Calculated properties

r²SCAN gives the (110) face of Sn2ZnBeAs4 (I-42m) (terminated by half a plane of As over 2 Sn, from the bulk band edges) a surface ionization potential (IP) of 4.80 eV.
In experiments on MoO3 (Pnma), the surface ionisation energy is 9.5 eV. r²SCAN+U predicts that the (10-10) face of molybdic anhydride (P63/m) has a surface ionization potential (IP) of 8.37 eV.
HSE predicts that the (12-1) face of Ge3Si13 (P1) (terminated by Ge2Si6 over GeSi7, from the bulk band edges) has a surface ionization potential (IP) of 5.22 eV.
r²SCAN+rVV10 predicts that the (011) face of Sb4Se3S3 (Pmc21) (terminated by S over Se, from the bulk band edges) has a surface ionization potential (IP) of 5.89 eV.
r²SCAN+rVV10 gives the (10-11) face of manganese selenophosphate (R-3) (terminated by P over Se, from the bulk band edges) a surface ionization potential (IP) of 5.83 eV.
HSE gives the (10-11) face of hexagonal tungsten silicide (terminated by Si over WSi, from the bulk band edges) a surface ionization potential (IP) of 4.63 eV.
r²SCAN predicts that the (010) face of GaLiSiO4 (Pna21) (terminated by Li (out of LiGa) over O, SiO2, O, Ga (out of LiGa) and LiGa, from the bulk band edges) has a surface ionization potential (IP) of 7.69 eV.
r²SCAN gives the (11-1) face of SnZnCu2SeS3 (P1) (terminated by SnS2 over Cu, from the bulk band edges) a surface ionization potential (IP) of 5.26 eV.
r²SCAN+rVV10 predicts that the (001) face of InMg2AgSe4 (Cm) (terminated by Mg over Se, from the bulk band edges) has a surface ionization potential (IP) of 4.93 eV.
r²SCAN predicts that the (10-14) face of MgLa2SiO6 (R-3) has a surface ionization potential (IP) of 6.21 eV.
HSE gives the (10-12) surface of BaAgSb (P63/mmc) (ending in AgSb over 2 Ba, from the bulk band edges) a surface ionization potential (IP) of 3.25 eV.
r²SCAN+U gives the (11-20) surface of PbNi6Mn2Te3O18 (P63/m) a surface ionization potential (IP) of 5.50 eV.
r²SCAN+rVV10 predicts that the (010) face of GaInS3 (Cmc21) has a surface ionization potential (IP) of 7.06 eV.
HSE gives the (001) face of barium tellurite (P21/m) (terminated by O over Te, from the bulk band edges) a surface ionization potential (IP) of 5.79 eV.
HSE predicts that the (001) surface of CaLa2Se4 (I-42d) (ending in half a plane of La over 2 Se, from the bulk band edges) has a surface ionization potential (IP) of 5.02 eV.
r²SCAN+U gives the (100) face of dinickel orthosilicate (Pnma) (terminated by Ni over 2 O, from the bulk band edges) a surface ionization potential (IP) of 5.72 eV.
r²SCAN+rVV10 gives the (110) surface of Zn2TeSe (I-42d) (ending in Zn over TeSe, from the bulk band edges) a surface ionization potential (IP) of 5.61 eV.
HSE gives the (010) face of Ga3Sr3N5 (P-1) (terminated by N over Sr, from the bulk band edges) a surface ionization potential (IP) of 3.79 eV.
r²SCAN predicts that the (110) surface of Mn2TiO6 (P42/mnm) has a surface ionization potential (IP) of 7.60 eV.
r²SCAN predicts that the (111) surface of Sr3Sn2O7 (Cmcm) (ending in O over 2 Sr, from the bulk band edges) has a surface ionization potential (IP) of 4.86 eV.
HSE gives the (001) face of Ti3ZrSr4O12 (P4/mmm) (terminated by SrO over TiO2, SrO, TiO2, SrO and ZrO2, from the bulk band edges) a surface ionization potential (IP) of 4.48 eV.
HSE gives the (001) face of cation-ordered wurtzite WZn3N4 (terminated by N over Zn3W, from the bulk band edges) a surface ionization potential (IP) of 8.24 eV.
r²SCAN+U gives the (010) face of columbite-type nickel(II) metavanadate (terminated by 2 O over 4 O, from the bulk band edges) a surface ionization potential (IP) of 8.22 eV.
rVV10 gives a sheet of MoSeTe (Imm2) (2L) a surface ionization potential (IP) of 5.04 eV.
r²SCAN predicts that the (110) face of MgAgAs-type SnAuEr (terminated by SnAuEr over SnAuEr, from the bulk band edges) (remark: 4f levels left out) has a surface ionization potential (IP) of 4.05 eV.
r²SCAN+U gives the (010) surface of Cs2MnV2O6Br2 (Cmm2) (ending in MnBr2 over O, from the bulk band edges) a surface ionization potential (IP) of 7.30 eV.
r²SCAN gives the (001) face of MgP2 (P43212) (terminated by Mg over P, from the bulk band edges) a surface ionization potential (IP) of 4.77 eV.
r²SCAN predicts that the (102) face of NbTi2ScZn2O10 (Pbcm) has a surface ionization potential (IP) of 6.86 eV.
r²SCAN predicts that the (21-34) face of MoCa3O6 (R-3) has a surface ionization potential (IP) of 4.58 eV.
r²SCAN+SOC predicts that the (0001) surface of rhombohedral NdOF (R-3m) (6.5 Å film) has a surface ionization potential (IP) of 5.17 eV.
r²SCAN predicts that the (100) surface of Ca2Cu3O5 (Cmmm) (ending in Ca2Cu3O5 over Ca2Cu3O5, from the bulk band edges) has a surface ionization potential (IP) of 4.71 eV.
r²SCAN+rVV10 gives the (110) face of Ca4Mg[B4O6(OH)6](CO3)2 (C2/m) (terminated by O over H, from the bulk band edges) a surface ionization potential (IP) of 6.11 eV.